r2SCAN+rVV10 shifted to the HSE06 gap run on ordered Sb2Se0.75S2.25 (P-1) finished: computed offset of the absorption onset above the band gap = 0.15 eV, E_onset (direct absorption, α = 10/μm) = 2.25 eV, direct-transition absorption coefficient α(589 nm) = 6.4 per μm, limiting efficiency of a 0.5-micrometre-thick solar cell based on the direct absorption spectrum = 23.9 %
r2SCAN+U shifted to the HSE06 gap run on ZrVO4 (I41md) finished: computed offset of the absorption onset above the band gap = 0.15 eV, E_onset (direct absorption, α = 10/μm) = 2.42 eV, direct-transition absorption coefficient α(589 nm) = 0.00 per μm, limiting efficiency of a 0.5-micrometre-thick solar cell based on the direct absorption spectrum = 15.6 %